First-principles data

Compound & Symmetry & Theory & Unit-cell volume (hexagonal axes) [Å³] & Number of formula units Z & Volume per atom [Å³] \\
\hline
Pd₄TeSe₇ & R3, no. 146 & DFT-LDA & 698.1 & 3 & 19.39 \\